DFT results

1. In₂Al₂PAs₃ (Cmmm): r2SCAN spectral reflectance at 589 nm 43.65 %, real part of the complex refractive index at 589 nm 4.594, real part of the complex refractive index at 193 nm 1.333, extinction coefficient at 193 nm 2.256